DFT results

YPt2Be2C (I4/mmm)
functional: DFT (r2SCAN)
resistivity at 300 K of a square wire 8 nm wide in r2SCAN: 18.4 μΩ cm

ZnAlPSe (Pmn2_1)
functional: DFT (r2SCAN)
theoretical least direct gap: 2.69 eV